1. YTa(PO4)2(SO4) in No. 9: HSE06 hybrid DFT calculated energy band gap 4.80 eV
2. Pb2HfZrO6 in No. 1: DFT-LDA (remark: doubtful: the cells may differ in a second way, such as a distortion that only some of them made, so their differences needn't come from the stated change) direction-averaged optical dielectric constant 6.022
3. Ni9Ge4B2 in No. 121: r2SCAN meta-GGA interband contribution to ε2 at 3 eV 10, interband contribution to ε2 at 5 eV 10
4. BaPd3Bi2 in No. 12: r2SCAN meta-GGA N(EF) 0.49 per eV per atom
5. Mg2CuZn3 in P63/mmc: r2SCAN meta-GGA Cu 3d PDOS at EF (states/eV/Cu atom) 0.058, Zn 3d PDOS at EF (states/eV/Zn atom) 0.007
6. YScO2Te in No. 11, for T = 300 K: r2SCAN meta-GGA cutoff frequency for 50% of the phonon heat transport 57 cm-1, cutoff frequency for 90% of the phonon heat transport 205 cm-1
7. RhAsO4 in No. 109: r2SCAN meta-GGA (remark: may be too low, without LO-TO splitting) highest lattice vibrational frequency 852 cm-1
8. Ba2TeH2 in No. 164, at p = 8 GPa: BLYP (remark: without LO-TO splitting) top zone-centre optical mode 864 cm-1